Computed values

CdHgSe2 (P-4m2); PET-OMAD-S (machine-learned potential) (remark: without LO-TO splitting); highest Γ-point phonon frequency: 180 cm⁻¹